Simulation summary

- Na<sub>6</sub>ZnTe<sub>4</sub> [P6<sub>3</sub>mc, no. 186]: r²SCAN+rVV10 nearest neighbours (Zn–Te) 2.66 Å, nearest neighbours (Na–Te) 3.03 Å
- Hf<sub>10</sub>Sn<sub>7</sub> [P-31m, no. 162]: r²SCAN nearest neighbours (Hf–Sn) 2.79 Å, nearest neighbours (Hf–Hf) 2.93 Å